Calculated properties

Compound & Space group & System & Theory & Remark & Result \\
\hline
SrTlO2Br & P21/m & (010) surface, 8.7 Å film & WC & doubtful: it includes the strain energy of another functional's geometry & surface energy 0.46 J/m² \\
hexagonal Sb2Te & P-3m1 & absolute temperature 300 K & r2SCAN+rVV10 & metallic, and in good metals electrons carry most of the heat; the lattice part leaves out scattering by electrons, so may be too high & lattice thermal conductivity (a) 2.5 W/(m K); lattice thermal conductivity (b) 2.5 W/(m K); lattice thermal conductivity (c) 0.75 W/(m K) \\
wurtzite aluminium arsenide & - & interstitial As, growth conditions giving the lowest defect formation energy & r2SCAN with HSE06 band edges & further charges may be stable & formation energy with Fermi level at valence band top (charge +3) 2.47 eV; formation energy with Fermi level at valence band top (charge +2) 2.69 eV; formation energy with Fermi level at valence band top (charge +1) 2.74 eV; formation energy with Fermi level at valence band top (charge 0) 3.19 eV; formation energy with Fermi level at valence band top (charge -1) 4.35 eV; formation energy with Fermi level at valence band top (charge -2) 7.29 eV \\
R-3m PtCoO2(0001) on Pnma K2SO4(100) & - & - & r2SCAN+rVV10 & this method failed a lab check: work of separation & work of separation 0.68 J/m² \\
antiperovskite InTi3N & - & biaxially strained by +1% in the (001) plane & DFT-PBEsol & - & lowest optical phonon at the zone centre (negative if imaginary) 165.6 cm⁻¹ \\
orthorhombic NaH2SI & Pmma & - & r2SCAN+rVV10 & - & exfoliation energy 21.5 meV/Å²; exfoliation energy 76 meV/atom; layer ionisation energy 5.29 eV; layer electron affinity 1.35 eV \\
tetragonal AlNi6Ge & P4/mmm & - & DFT-r2SCAN & - & volume 11.0 Å³ per atom \\
triclinic C13H15ClO7 & P1 & - & r2SCAN+rVV10 & - & electron mass (at 10° from [1−10]) 1.4 m_e; electron mass (at 4° from [110]) 3.6 m_e \\
tetragonal Ag3Mg4 & I4/mmm & - & PET-OMAD-S (machine-learned potential) & - & shear modulus (Hill average) 24.09 GPa; Young's modulus (Hill average) 63.63 GPa; elastic constant C11 74.13 GPa; elastic constant C12 54.43 GPa; elastic constant C13 54.26 GPa; elastic constant C33 62.25 GPa \\
Ti2FeIrCo2Al2 & P-4m2 & - & PBEsol+SOC & - & density of states within about 0.2 eV of the Fermi level 0.511 states/eV per atom; largest spin moment on one atom 0.444 μB; largest orbital moment on one atom, in size 0.009 μB \\
monoclinic Cu5LaBa2S6 & C2/m & - & DFT-r2SCAN & - & static dielectric constant 15.0 \\
LiInPaSe3 & P21/m & - & r2SCAN+rVV10 & - & field gradient Vzz (Li) 0.046 ×10²¹ V/m²; field gradient's asymmetry (Li) 0.47; quadrupole coupling size (Li) 0.044 MHz; highest NQR line (Li) 0.023 MHz; field gradient Vzz (In) 2.46 ×10²¹ V/m²; field gradient's asymmetry (In) 0.99 \\
monoclinic AlNdGe2O7 & P2_1/c & absolute temperature 600 K & DFT-r2SCAN & - & lattice thermal conductivity (a) 3.0 W/(m K); lattice thermal conductivity (b) 3.9 W/(m K); lattice thermal conductivity (c) 2.9 W/(m K) \\
GaAs/In0.4375Al0.25Ga0.3125P heterostructure, strained to GaAs (001) & - & - & HSE06+SOC & - & electron barrier from the first layer into the second 0.261 eV; hole barrier from the first layer into the second 0.603 eV; calculated first layer's gap 1.30 eV; calculated second layer's gap 2.17 eV \\
monoclinic CoMgBaF6 & C2/c & - & r2SCAN+U & - & magnetisation 0.25 T \\
monoclinic Li4SeO5 & C2/c & Cl at the O position, crystallographic site 8f, atomic coordinates (0.18, 0.33, 0.66) & r2SCAN with HSE06 band edges & - & unpaired electrons (charge +1) 0.00; unpaired electrons (charge 0) 1; unpaired electrons (charge -1) 0.00 \\